Cs₂MnNb₆Cl₁₈ [R3̄] / r²SCAN+U / magnetisation 0.089 T